First-principles data

With r2SCAN, we obtain for Ta3Nb3As3Sb2P (space group C2) a softest optical mode frequency at q = 0 (negative if unstable) of 83.61 cm-1. With PET-OMat-S (machine-learned potential), we obtain for ZnGa2PbN4 (space group Pmm2) a softest optical mode frequency at q = 0 (negative if unstable) of 89.62 cm-1, a direction-averaged lattice contribution to the thermal conductivity at 300 K of 29.94 W/mK and an isotropic average of the lattice thermal conductivity tensor at 300 K in the absence of isotopic disorder of 32.41 W/mK. Calculations on K2CdSnS4 (space group I-4) (external pressure of 0.5 GPa) with r2SCAN yield a softest optical mode frequency at q = 0 (negative if unstable) of 56.88 cm-1, a mean electronic dielectric constant ε_∞ of 4.242, a n_avg (long-wavelength limit, mean over directions) of 2.059 and a birefringence (n_e − n_o) of -0.101. Calculations on Zn3PtSn8 (space group Pm-3m) with SevenNet-l3i5 (machine-learned potential) yield a softest optical mode frequency at q = 0 (negative if unstable) of 24.15 cm-1. With PET-OMat-S (machine-learned potential), we obtain for Fe3CoPtNi7 (space group Pmm2) a softest optical mode frequency at q = 0 (negative if unstable) of 96.29 cm-1. With MACE-MPA-0 (machine-learned potential), we obtain for Sr3TiAl2O9 (space group P-3m1) a softest optical mode frequency at q = 0 (negative if unstable) of 107.2 cm-1. With PBEsol, we obtain for RbTaF3 (space group Pm-3m) (under biaxial strain of -2.25% in the (001) plane, other dimensions fixed) a softest optical mode frequency at q = 0 (negative if unstable) of 76.74 cm-1. With r2SCAN+rVV10, we obtain for HfTiSe2Te2 (space group P3m1) a softest optical mode frequency at q = 0 (negative if unstable) of 22.12 cm-1. With PBEsol, we obtain for AgZn2Ga (space group R3m) a softest optical mode frequency at q = 0 (negative if unstable) of 56.12 cm-1. With r2SCAN, we obtain for Ag2HgGeTe4 (space group I-42m) (with the lattice vectors of Ag2HgSnTe4) a softest optical mode frequency at q = 0 (negative if unstable) of 25.63 cm-1. With MACE-MPA-0 (machine-learned potential), we obtain for Sr2Ni2Si5Ge (space group Amm2) (external pressure of 6 GPa) a softest optical mode frequency at q = 0 (negative if unstable) of 106.7 cm-1. With HSE06+D3, we obtain for CS2 (space group P42/mnm) a softest optical mode frequency at q = 0 (negative if unstable) of 37.18 cm-1. With PBEsol, we obtain for Fr2RbH3 (space group I4/mmm) (-3% isotropic strain within the (100) plane) a softest optical mode frequency at q = 0 (negative if unstable) of 21.68 cm-1, a mean electronic dielectric constant ε_∞ of 3.684 and a n_avg (long-wavelength limit, mean over directions) of 1.919. With PBEsol, we obtain for BaCaSnSb2 (space group Cmc21) a softest optical mode frequency at q = 0 (negative if unstable) of 34.78 cm-1. With PBEsol, we obtain for TiNbCN (space group P21/m) a softest optical mode frequency at q = 0 (negative if unstable) of 166.8 cm-1, a dimensionless electron–phonon coupling λ_el-ph of 0.559 and an electron mean free path λ (300 K) of 5.346 nm. Calculations on PtNi5Sn2 (space group I4/mmm) with SevenNet-l3i5 (machine-learned potential) yield a softest optical mode frequency at q = 0 (negative if unstable) of 53.24 cm-1. Calculations on Ir2CuAl (space group P4mm) with PET-MAD-S 1.6 (machine-learned potential) yield a softest optical mode frequency at q = 0 (negative if unstable) of 98.91 cm-1. Calculations on H6O2ICl (space group R3m) (-1% isotropic strain within the (0001) plane) with r2SCAN+D3(BJ) yield a softest optical mode frequency at q = 0 (negative if unstable) of 68.75 cm-1. With PET-OMat-S (machine-learned potential), we obtain for TaNiCo4 (space group F-43m) a softest optical mode frequency at q = 0 (negative if unstable) of 74.49 cm-1. Calculations on Ca2H3Br (space group P-3m1) with PET-OMat-S (machine-learned potential) yield a softest optical mode frequency at q = 0 (negative if unstable) of 90.78 cm-1. Calculations on SrAuP (space group P63/mmc) (on the lattice of SrAuAs) with N12 yield a softest optical mode frequency at q = 0 (negative if unstable) of 37.00 cm-1. With PET-OMat-S (machine-learned potential), we obtain for In2GaAsSb2 (space group P-4m2) a softest optical mode frequency at q = 0 (negative if unstable) of 31.33 cm-1. With PBEsol, we obtain for HfTiW (space group Imma) a softest optical mode frequency at q = 0 (negative if unstable) of 98.09 cm-1, a dimensionless electron–phonon coupling λ_el-ph of 0.725 and an electron mean free path λ (300 K) of 1.560 nm. With PBEsol, we obtain for La2W4SiGe3C2 (space group I4mm) a softest optical mode frequency at q = 0 (negative if unstable) of 88.54 cm-1.